First-principles data

Compound & Symmetry & Case & Theory & Remark & Result \\
\hline
orthorhombic Ba$_2$Bi$_2$O$_7$ & Imma & point defect Bi$_{Ba}$, site at 0 0 0, multiplicity 4, Wyckoff letter a & HSE & further charges may be stable & donor level (0/+) above E$_v$ 1.42 eV; donor level (0/+) below E$_c$ 0.01 eV \\
monoclinic Tb$_3$ONSe$_2$ & C2/m & point defect V$_{Se}$, Wyckoff site 4i, x = 0.37, y = 0, z = 0.53 & r2SCAN with HSE06 band edges & further charges may be stable; 4f levels left out & double donor level (+/2+) above E$_v$ 1.58 eV; double donor level (+/2+) below E$_c$ 1.35 eV; donor level (0/+) above E$_v$ 2.33 eV; donor level (0/+) below E$_c$ 0.61 eV \\
monoclinic Zn$_4$O(AsO$_4$)$_2$ & P2$_1$/c & point defect H$_{i}$ & r2SCAN with HSE06 band edges & - & donor level (0/+) above E$_v$ 3.77 eV; donor level (0/+) below E$_c$ 0.04 eV \\
triclinic Pr$_5$Si$_2$O$_8$(SeO$_3$)$_3$F & P$\bar{1}$ & point defect P$_{Si}$, Wyckoff site 2i, x = 0.12, y = 0.72, z = 0.38 & r2SCAN with HSE06 band edges & 4f levels left out & donor level (0/+) above E$_v$ 3.73 eV; donor level (0/+) below E$_c$ 1.85 eV; acceptor level (-/0) above E$_v$ 3.89 eV; acceptor level (-/0) below E$_c$ 1.69 eV \\
anorthite (CAS2) & P$\bar{1}$ & point defect Al$_{Si}$, Wyckoff site 2i, x = 0.4, y = 0.76, z = 0.45 & r2SCAN with HSE06 band edges & - & acceptor level (-/0) above E$_v$ 1.43 eV; acceptor level (-/0) below E$_c$ 5.30 eV \\
sillimanite (Al2SiO5) & Pnma & samarium dopant on an aluminum site, site 4c at 0.15 0.25 0.36 & r2SCAN with HSE06 band edges & 4f levels left out & donor level (0/+) above E$_v$ 1.49 eV; donor level (0/+) below E$_c$ 5.59 eV; transition level (2-/0) above E$_v$ 6.84 eV; transition level (2-/0) below E$_c$ 0.23 eV \\
indium vanadate-V & - & point defect N$_{O}$, 4g site at (0.25, 0.12, 0.61) & r2SCAN with HSE06 band edges & - & triple donor level (2+/3+) above E$_v$ 0.61 eV; triple donor level (2+/3+) below E$_c$ 2.42 eV; double donor level (+/2+) above E$_v$ 1.64 eV; double donor level (+/2+) below E$_c$ 1.39 eV; transition level (-/+) above E$_v$ 1.70 eV; transition level (-/+) below E$_c$ 1.34 eV \\
cerussite (lead carbonate) & Pnma & point defect V$_{O}$, 8d site (0.09, 0.04, 0.82) & HSE & further charges may be stable & transition level (0/2+) above E$_v$ 2.71 eV; transition level (0/2+) below E$_c$ 1.92 eV \\
sphalerite zinc telluride & - & Al$_{Zn}$-V$_{Te}$ pair & HSE & Al_Zn–v_Te can rearrange into a lower defect & transition level (+/3+) above E$_v$ 0.40 eV; transition level (+/3+) below E$_c$ 1.83 eV \\
monoclinic Rb$_2$SrThS$_4$ & P2/m & point defect H$_{i}$ & r2SCAN+rVV10 with HSE06 band edges & - & transition level (-/+) above E$_v$ 2.10 eV; transition level (-/+) below E$_c$ 1.10 eV \\
triclinic C$_{20}$H$_{10}$BF$_2$N$_3$S$_4$ & P$\bar{1}$ & point defect V$_{S}$ & HSE & - & donor level (0/+) above E$_v$ 0.27 eV; donor level (0/+) below E$_c$ 2.13 eV \\
UO2Cl2 & Pnma & interstitial Cl & HSE & further charges may be stable & transition level (+/3+) above E$_v$ 0.20 eV; transition level (+/3+) below E$_c$ 3.23 eV; donor level (0/+) above E$_v$ 2.06 eV; donor level (0/+) below E$_c$ 1.38 eV; acceptor level (-/0) above E$_v$ 2.11 eV; acceptor level (-/0) below E$_c$ 1.32 eV \\
stannite-type copper zinc silicon sulfide & - & point defect V$_{Cu}$ & DD-RSH-CAM & - & acceptor level (-/0) above E$_v$ 0.72 eV; acceptor level (-/0) below E$_c$ 2.46 eV \\
orthorhombic potassium calcium fluoride & Pnma & point defect V$_{F}$, Wyck. 4c, x/a = 0.47, y/b = 0.25, z/c = 0.58 & DD-RSH-CAM & - & donor level (0/+) above E$_v$ 10.13 eV; donor level (0/+) below E$_c$ 3.19 eV; acceptor level (-/0) above E$_v$ 11.65 eV; acceptor level (-/0) below E$_c$ 1.67 eV \\
Ca4NiO6 & R-3c & interstitial Ni & r2SCAN with HSE06 band edges & further charges may be stable & triple donor level (2+/3+) above E$_v$ 0.38 eV; triple donor level (2+/3+) below E$_c$ 2.66 eV; double donor level (+/2+) above E$_v$ 1.55 eV; double donor level (+/2+) below E$_c$ 1.49 eV; donor level (0/+) above E$_v$ 2.47 eV \\
CaMg(AsO4)F & C2/c & As vacancy & HSE & further charges may be stable & double donor level (+/2+) above E$_v$ 1.76 eV; double donor level (+/2+) below E$_c$ 4.55 eV; donor level (0/+) above E$_v$ 3.33 eV; donor level (0/+) below E$_c$ 2.99 eV; acceptor level (-/0) above E$_v$ 3.50 eV; acceptor level (-/0) below E$_c$ 2.81 eV \\